DFT results

compound & symmetry & method & remark & result \\
\hline
Ba2BiTaO6 & Amm2 & r2SCAN & doubtful & m$_h$* (harmonic average over directions) 0.285 mₑ \\
BiTaO4 & Pnna & r2SCAN & - & hole effective mass along the a axis 1.7 mₑ; hole effective mass along the c axis 3.7 mₑ; effective mass of holes in the b direction 7.6 mₑ \\